Computed values

[hybrid DFT (HSE06)] Al1 Li1 Se2 (I-42d): unit-cell volume = 370.2 Å³, number of formula units Z = 4